r²SCAN predicts that the Ti-Pt-Al compound Ti₈Pt₇Al₁₅ (Imm2, No. 44) has a total magnetic moment of 0.92 μB/formula unit.
r2SCAN+D3(BJ) gives vanadium dichloride (C2/m, No. 12) a net magnetic moment of 0.00 μB per formula unit.
r²SCAN gives Zr₆As₂O (C2/m, No. 12) a magnetic moment of 0.00 μB per formula unit.
r2SCAN+U+rVV10 gives the cobalt palladium chloride CoPdCl₄ (C2/c, No. 15) a total spin moment of 0.00 μB/formula unit.
HSEsol gives the magnesium lanthanum molybdenum oxide MgLa₂MoO₆ (R3̄, No. 148) (remark: another spin order may be lower) a total magnetic moment of 2.0 μB/formula unit.
r²SCAN gives the rubidium hafnium fluoride RbHfF₅ (P2₁2₁2₁, No. 19) a total spin moment of 0.00 μB/formula unit.
GGA-PBEsol gives the Co-Cu compound Co₃Cu₅ (P2/m, No. 10) (remark: another spin order may be lower) a net magnetic moment of 4.63 μB/formula unit.
r²SCAN predicts that the strontium aluminum arsenide Sr₁₄Al₈As₃ (R3̄, No. 148) has a net magnetic moment of 2.61 μB per formula unit.
r²SCAN predicts that A15 Nb3Si (Pm-3n) has a net magnetic moment of 0.00 μB per formula unit.
r²SCAN gives KSCl6 (R-3m) a magnetic moment per formula unit of 0.00 μB.
r²SCAN predicts that the Ba-Sr-Pb compound BaSrPb₆ (P3m1, No. 156) has a net magnetic moment of 0.00 μB/formula unit.
r²SCAN predicts that the tungsten silicide W₅Si₂ (P4/mmm, No. 123) has a total spin moment of 0.00 μB/formula unit.
r2SCAN+rVV10 predicts that Cs₂RbInBiAs (Ima2, No. 46) has a magnetic moment of 0.00 μB/formula unit.
r2SCAN+rVV10 gives the thallium lanthanum iodide TlLa₂I₂ (P3̄m1, No. 164) a total spin moment of 0.00 μB per formula unit.
r2SCAN+U gives BiFeO3 (R3m) a total magnetic moment of 0.00 μB/formula unit.
r²SCAN gives Rb₂TaBr₆Cl (Fd3̄m, No. 227) a net moment of 0.00 μB/formula unit.
GGA-PBE predicts that Sc4ZrAlSi4 (Cmcm) has a magnetic moment of 0.00 μB per formula unit.
r²SCAN predicts that Mn₂TeO₆ (Pbcn, No. 60) has a net moment of 0.00 μB/formula unit.
r2SCAN+U gives the yttrium copper oxide Y₂Cu₂O₅ (I4₁/amd, No. 141) a total magnetic moment of 0.00 μB per formula unit.
r2SCAN+rVV10 predicts that the rubidium magnesium chloride Rb₂MgCl₄ (I4/mmm, No. 139) has a total spin moment of 0.00 μB per formula unit.
r2SCAN+rVV10 predicts that Li₅Ho₃(CN₂)₇ (C2/m, No. 12) (remark: 4f moments left out) has a total magnetization per formula unit of 0.00 Bohr magnetons.
GGA-PBE predicts that the Dy-Pd-Sn compound DyPdSn₂ (Cmcm, No. 63) (remark: 4f moments left out) has a magnetic moment of 0.00 μB/formula unit.
r²SCAN predicts that hexagonal Al₄SiC₄ has a magnetic moment per formula unit of 0.00 μB.
HSE gives IrCo4Ag3 (P3m1) (remark: another spin order may be lower) a total spin moment of 8.56 μB per formula unit.